Simulation summary

With HSE06 hybrid DFT, we obtain for FrCrN2 (#227) a calculated gap of one spin of 3.21 eV.
Calculations on LiAl2Br8 (#12) with HSE06 hybrid DFT yield a calculated gap of one spin of 5.43 eV.